Computed values

Crystal	Symmetry	Functional	Remark	Formation energy [eV/atom]
ZrNbC	R3m	SevenNet-l3i5 (machine-learned potential)	-	-0.56
NaCd4As3	R-3m	HSE	-	-0.28
Ca2Co15Ni2	R-3m	GGA-PBE	-	0.03
Mg2SbH	R-3m	r²SCAN	-	-0.34
LaHgCd	P63/mmc	r2SCAN+rVV10	-	-0.53
ThRhSi3	I4mm	r²SCAN	-	-0.83
CdCS3	R-3c	r²SCAN	doubtful: it includes the strain energy of another functional's geometry	-0.09
SrNiGa3	Cmcm	r²SCAN	-	-0.47